DFT-HSE06 gives Be2 S4 Si1 (space group I-42m, no. 121) a unit cell volume of 238.0 Å³ and a number of atoms in the cell of 14.

DFT-r2SCAN gives Heusler MgNi2In a unit cell volume (16 atoms) of 229.0 Å³.

PET-MAD-S 1.6 (machine-learned potential) predicts that hcp Cd (space group P63/mmc) (remark: doubtful: it relaxed to a cell whose proportions differ from the given one's by over 8%) has a unit-cell volume (2 atoms) of 44.54 Å³.

DFT-r2SCAN predicts that Cu2 Pt1 (space group P-3m1, no. 164) has a unit cell volume of 39.03 Å³ and a number of atoms in the cell of 3.

DFT-r2SCAN predicts that Ba1 In6 (space group I4/mmm, no. 139) has a unit cell volume (Z = 4) of 826.3 Å³.

PET-OMAD-S (machine-learned potential) gives Sc1 Y2 Zn3 (space group P4/mmm, no. 123) a cell volume of 122.9 Å³ and a number of atoms in the cell of 6.

DFT (LDA) gives MgCdO2 (space group I-42d) a unit cell volume of 217.0 Å³ and a number of formula units Z of 4.

DFT-HSE06 gives S3 Se1 Te3 Zn7 (space group R3m, no. 160) a unit cell volume (hexagonal axes) of 1015 Å³ and a number of atoms in the cell of 42.